DFT results

Ca₃SrSe₄ [Cmmm]
functional: r2SCAN+rVV10
average Sr vibrational frequency ωav: 128 cm^-1
average Ca vibrational frequency ωav: 173 cm^-1
average Se vibrational frequency ωav: 128 cm^-1